When tetragonal YSi₂(001) deposited on hexagonal LaSeF(101̄0) is calculated with r2SCAN+rVV10 (remark: this method failed a lab check: work of separation), the ideal work of separation is 0.34 J m⁻².

When AlInPSb (#156) (on the lattice of InGaPSb) is calculated with PBEsol, the elastic stiffness constant C44 is 22.31 GPa, the Voigt-Reuss-Hill Poisson ratio ν_VRH is 0.300, the longitudinal sound speed in the polycrystalline material is 4.691 km/s, the transverse wave speed c_T in a polycrystalline solid is 2.509 km/s and the Θ_D (elastic) is 278.4 K.

We ran HSE06 on Cr₃MoTi₂ (#166) and found that its volume per atom is 13.9 Å³/atom.

When SnTiZr₃ (#14) is calculated with r²SCAN, the zirconium 4d density of states at the Fermi energy per eV per zirconium atom is 0.82, the titanium 3d density of states at the Fermi energy per eV per titanium atom is 1.02, the tin 5s density of states at the Fermi energy per eV per tin atom is 0.016 and the tin 5p density of states at the Fermi energy per eV per tin atom is 0.22.

We ran r²SCAN on SrCaPtAg (Amm2) and found that its real relative permittivity (n² − k²) at 633 nm is -3.1 and its imaginary dielectric function ε_2(633 nm) is 16.

We ran r²SCAN on N₂Se₃Tb₄ (#12) (at 300 K) and found that its median speed of heat-carrying phonons along the lowest-κ direction is 1.4 km/s and its median lifetime of the phonons responsible for heat conduction along the hardest heat-flow direction is 16 ps.

When a sulfur vacancy (VS) in tungstenite (S₂W) (#194) is calculated with HSE06, the (0/-) level relative to the valence band maximum is 1.30 eV and the (0/-) level's depth below the conduction band minimum is 0.36 eV.

When mobile electrons in O₉Si₃SnSr (#188) is calculated with r2SCAN + SOC, the highest power factor normalised by the relaxation time at room temperature is 3.0 ×10¹⁰ W/(m K² s), the highest power factor normalised by the relaxation time at 600 K is 7.9 ×10¹⁰ W/(m K² s) and the highest power factor normalised by the relaxation time at 900 K is 15 ×10¹⁰ W/(m K² s).

When As₄HfY₂Zr (#10) is calculated with r²SCAN, the yttrium 4d density of states at the Fermi energy per eV per yttrium atom is 0.38, the hafnium 5d density of states at the Fermi energy per eV per hafnium atom is 0.79, the zirconium 4d density of states at the Fermi energy per eV per zirconium atom is 1.11, the arsenic 4s density of states at the Fermi energy per eV per arsenic atom is 0.007 and the arsenic 4p density of states at the Fermi energy per eV per arsenic atom is 0.11.

When MnO₉P₃ (#2) is calculated with r2SCAN+U, the EFG V_zz (Mn) is -3.91 ×10²¹ V/m², the EFG asymmetry parameter η at the Mn site is 0.70, the magnitude of the Mn quadrupole coupling constant is 31.2 MHz and the maximum manganese nuclear quadrupole resonance (NQR) frequency is 8.68 MHz.

We ran r2SCAN with HSE06 band edges on a terbium vacancy (VTb) in LiSe₂Tb (#166) (remark: further charges may be stable) and found that its ZPL position for electron capture by a center of charge +1 is 1.25 eV, its relaxation energy for electron capture in charge state +1 is 1.19 eV, its average phonon energy for electron capture in charge state +1 is 13 meV, its lower bound on the Huang–Rhys factor S for electron capture in charge state +1 is 94.7 and its configuration-coordinate crossing-point barrier for electron capture by the +1 charge state is 0.00 eV.

We ran r²SCAN on AlRu₅Si₂Zr₂ (#127) and found that its (ρλ)_max (worst transport axis) is 59.7 ×10⁻¹⁶ Ω m².

We ran r2SCAN with HSE06 band edges on Ba on InAlP2(110) (remark: this method failed a lab check: a barrier's change between two contacts on one III–V crystal; this method failed a lab check: a barrier's change between two nitrides or other such compounds on Si or Ge) and found that its Φ_Bn is 0.77 eV and its Φ_Bp is 1.47 eV.

We ran r2SCAN+rVV10 on C12H12GdNaO12 (C2221) and found that its m_h* (∥ layers) is 2.1 m₀, its m_dh* is 5.5 m₀, its N_V (300 K) is 3.2e+20 per cm³, its splitting between the top valence band and the next same-spin band is 0.25 eV and its magnitude of the VBM offset between spin channels is 0.00 eV.

We ran PBEsol+SOC on PPdSr (#194) and found that its electronic DOS in a window of about ±0.2 eV centered on the Fermi energy is 0.592 states/eV per atom.

We ran rVV10 on AsCl₂F (#8) (at 4.5 GPa) and found that its softest optical mode frequency at q = 0 (negative if unstable) is 90.64 cm⁻¹.

When K2Sb2SeS3 (P1) is calculated with r2SCAN+rVV10, the average Bader volume of K is 21.4 Å^3, the average Bader volume of Sb is 27.8 Å^3, the average Bader volume of Se is 37.4 Å^3 and the average Bader volume of S is 33.8 Å^3.

We ran EV93 on BrClH₂Li₄O₂ (#6) and found that its calculated energy gap is 4.82 eV.

We ran PBEsol on ordered PbSe₀.₅Te₀.₅ (#166) (+3% biaxial strain in the (0001) plane) and found that its strain energy is 11.00 meV per atom and its mean in-plane stress σ_∥ (positive = tensile) is 1.858 GPa.

When silicon-site phosphorus (PSi) in BaGeS₄Si (#11) (in the growth that favours it most) is calculated with r2SCAN+rVV10 with HSE06 band edges, the formation energy with the Fermi level at midgap is 1.12 eV.

We ran r²SCAN on As₂HfNbSi₂ (#99) and found that its unscreened Drude plasma frequency ħω_p is 3.70 eV, its minimum Drude plasma frequency over polarization directions is 2.09 eV, its lowest plasmon energy is 19.86 eV, its solar absorptance α_s (opaque) is 50 %, its visible light transmission (VLT) through a 10 nm film is 22 % and its spectral width of the indefinite-permittivity range is 0.00 eV.

We ran r2SCAN + SOC on mobile electrons in BaNb₄O₁₁ (#182) and found that its thermopower S with 1e+18 carriers/cm³ at 600 K is -758 μV K⁻¹, its thermopower S with 1e+19 carriers/cm³ at 600 K is -559 μV K⁻¹, its thermopower S with 1e+20 carriers/cm³ at 600 K is -363 μV K⁻¹ and its thermopower S with 1e+21 carriers/cm³ at 600 K is -175 μV K⁻¹.

When MgPd₄Sc₂Zn (#166) is calculated with r²SCAN, the real relative permittivity (n² − k²) at 633 nm is -2.6 and the imaginary dielectric function ε_2(633 nm) is 7.8.

We ran r2SCAN + SOC on Cr2Ni9Al (P4/mmm) and found that its spin-only magnetisation is 0.31 T.

When AgCu₇ (#123) is calculated with r²SCAN, the percent a-axis strain at 1% volumetric strain is 0.33 and the percent change in lattice parameter c per 1% change in volume is 0.35.

When Be₃CoCuO₅ (#160) (temperature: 300) is calculated with Boltzmann equation in r2SCAN+U, the average κ_lat (r2SCAN+U, 300 K) is 113.4 W m⁻¹ K⁻¹, the lattice thermal conductivity along the least conductive direction at room temperature (BTE, r2SCAN+U) is 40.95 W m⁻¹ K⁻¹, the κ_L,max/κ_L,min at room temperature from the r²SCAN+U phonon BTE is 3.65, the mean phonon Γ/ω at room temperature (r2SCAN+U BTE) is 0.30 % and the relative contribution of phonon coherences to the lattice thermal conductivity at room temperature (BTE, r2SCAN+U) is 0.11 %.

When AlHoNi (#189) is calculated with r²SCAN, the wavelength at the reflectance minimum is 690 nm and the minimum reflectance of the dip is 48 %.

We ran r2SCAN+rVV10 on C₂₈H₂₆Mn₂N₄O₁₀ (#2) and found that its N 2p orbital occupancy per atom is 3.3, its VBM-referenced center of mass of the occupied N 2p partial DOS is -5.45 eV, its H 1s orbital occupancy per atom is 0.6, its VBM-referenced center of mass of the occupied H 1s partial DOS is -6.98 eV, its Mn 3d orbital occupancy per atom is 5.2 and its VBM-referenced center of mass of the occupied Mn 3d partial DOS is -1.98 eV.

We ran r2SCAN+rVV10 on AgCl₄CsH₂ (#23) and found that its DOS effective mass m_d* of the conduction band is 0.49 m₀, its effective density of states in the conduction band at room temperature is 8.5e+18 per cm³, its energy separation between the two lowest conduction bands is 2.09 eV, its hole mass is 8.5 m₀, its m_dh* is 11 m₀ and its N_V (300 K) is 8.8e+20 per cm³.

When Mg₁₄MnNiO₁₆ (#123) is calculated with r2SCAN+U, the shear modulus is 127 GPa, the Young's modulus (Y) is 304 GPa, the ν is 0.20, the ρ is 3.92 g/cm³, the bulk modulus under hydrostatic loading is 168 GPa and the universal anisotropic index is 0.13.

We ran r²SCAN on CaMgP2O7 (P-1) (at 300 K) and found that its heat-carrier mean free path (median) is 4.9 nm, its median v_g (heat carriers) is 3.0 km/s and its median phonon lifetime (heat-carrying modes) is 1.7 ps.

When YIn2AlN4 (P4/mmm) is calculated with PBEsol (remark: doubtful: the gap is so narrow that the bands may be inverted), the conduction-band effective mass is 0.06 m₀.